Simulation summary

1. rhombohedral Al2O3 [R-3c, no. 167], Ga hopping between interstitial positions, corundum, +3 charge state: HSE06 barrier to long-range migration in three dimensions 2.67 eV